Simulation summary

We ran r²SCAN on Rh2ZnSn in P4/mmm and found that its n(Rh 4d) per atom summed over filled states is 8.6, its EF-referenced center of mass of the occupied Rh 4d partial DOS is -2.63 eV, its n(Zn 3d) per atom summed over filled states is 10, its EF-referenced center of mass of the occupied Zn 3d partial DOS is -7.38 eV, its n(Sn 5s) per atom summed over filled states is 1.3 and its EF-referenced center of mass of the occupied Sn 5s partial DOS is -8.92 eV.
We ran PET-MAD-S 1.6 (machine-learned potential) on In2Ga2N3Sb in Amm2 and found that its bulk modulus K is 89 GPa.
When Sr3RhTi2O9 in P-3m1 is calculated with r²SCAN, the C11 is 329 GPa, the C12 is 117 GPa, the C13 is 121 GPa, the C33 is 326 GPa, the C44 is 106 GPa and the C14 is -2.6 GPa.
We ran r²SCAN on TiIrAl in P-62m and found that its n(Ti 3d) per atom summed over filled states is 2.8, its EF-referenced center of mass of the occupied Ti 3d partial DOS is -2.34 eV, its n(Ir 5d) per atom summed over filled states is 8.0, its EF-referenced center of mass of the occupied Ir 5d partial DOS is -3.55 eV, its n(Al 3p) per atom summed over filled states is 2.4 and its EF-referenced center of mass of the occupied Al 3p partial DOS is -3.62 eV.